{"compound": "Ba1 Pt1 Sn4", "space_group": "Cmcm, orthorhombic", "method": "r²SCAN", "V/N [Å³ per atom]": 27}